Simulation summary

SiPN3 (space group Pna21) | fully quasi-harmonic phonons in HSE06 (with r2SCAN's k-mesh correction) | α_V/3 (300 K, full QHA, HSE06) 0.9 ×10⁻⁶ K⁻¹